[r2SCAN] BaSr3Pd (#107): cell volume = 479.3 Å³, number of formula units Z = 2, volume per atom = 47.93 Å³
[r2SCAN] K5AuAs2 (P63/mmc): unit-cell volume = 546.9 Å³, number of formula units Z = 2
[r2SCAN] LiCuSe (#129): cell volume (6 atoms) = 99.42 Å³
[PBE] TaW (#38): unit-cell volume (12 atoms) = 204.8 Å³, volume per atom = 17.07 Å³
[LDA] InBPSb (P3m1): cell volume = 236.4 Å³, number of formula units Z = 3
[PBEsol] Ni: unit cell volume = 41.64 Å³, number of atoms in the cell = 4, volume per atom = 10.41 Å³
[PBE+U] MgCrB3O7 (#67): conventional cell volume (Z = 4) = 417.1 Å³
[HSE06] LaPdAs (#63): cell volume = 267.2 Å³, number of atoms in the cell = 12, volume per atom = 22.27 Å³
[LDA+U] MnS2O6F2 (P-3): volume of the conventional unit cell = 138.1 Å³, number of formula units Z = 1, volume per atom = 12.56 Å³
[r2SCAN] ScZr3N (P21/c): unit cell volume = 390.6 Å³, number of atoms in the cell = 20, volume per atom = 19.53 Å³
[r2SCAN] Y3Mg3Ir2Ga (P-62m): volume of the conventional unit cell = 189.3 Å³, number of formula units Z = 1
[r2SCAN] ordered Na0.75Li0.25Cl (#215): unit cell volume = 213.2 Å³, number of atoms in the cell = 8
[r2SCAN] Zr3HfTi2Ge2Si (Amm2): cell volume V = 333.5 Å³, number of atoms in the cell = 18, volume per atom = 18.53 Å³
[r2SCAN] Ta5W4B2 (#65): unit cell volume (22 atoms) = 323.6 Å³
[r2SCAN] ordered Cs1.5Li1.5P (#166): unit cell volume (hexagonal axes, 24 atoms) = 772.8 Å³
[r2SCAN] La3Sc2Ga4 (#12): unit cell volume (Z = 2) = 469.3 Å³
[BEEF-vdW] Laves phase RbBi2: unit cell volume = 943.7 Å³, number of formula units Z = 8
[r2SCAN] SrCu2F6 (#31): unit cell volume = 251.3 Å³, number of formula units Z = 2
[PET-OMat-S+D3(BJ) (machine-learned potential)] CsSrIrH6 (#216): cell volume = 531.9 Å³, number of formula units Z = 4
[PBE0] CsAuF4 (#71): conventional cell volume = 488.9 Å³, number of formula units Z = 4
[r2SCAN] NaCu5S3 (#15): volume of the conventional unit cell = 1771 Å³, number of formula units Z = 12, volume per atom = 16.40 Å³
[PET-OMat-S (machine-learned potential)] Hf2TaInC (P4/mmm): conventional cell volume (Z = 1) = 89.01 Å³, volume per atom = 17.80 Å³
[optB88-vdW] KHBr2 (I4/mcm): volume of the conventional unit cell = 418.5 Å³, number of atoms in the cell = 16
[r2SCAN] TiCu3Zn (#63): unit cell volume (20 atoms) = 255.2 Å³
[r2SCAN+rVV10] AgH4BO4 (#32): volume of the conventional unit cell (Z = 2) = 161.8 Å³, volume per atom = 8.090 Å³
[PBEsol] B2 ScMg: volume of the unit cell = 45.23 Å³, number of atoms in the cell = 2
[WC] Rb2NaZnF6 (#225): cell volume (Z = 4) = 607.5 Å³
[r2SCAN+rVV10] LiLa3SiS7 (#173): cell volume = 533.0 Å³, number of formula units Z = 2
[PBE] YZrTe (#129): unit-cell volume = 150.4 Å³, number of formula units Z = 2
[PBEsol] LiLu2Pt (Fm-3m): unit cell volume (Z = 4) = 313.6 Å³
[PET-OMAD-S (machine-learned potential)] LiAu2Al (#225): cell volume V (Z = 4) = 239.0 Å³, volume per atom = 14.94 Å³
[PBE] SiO2 (P213): unit cell volume = 379.0 Å³, number of atoms in the cell = 24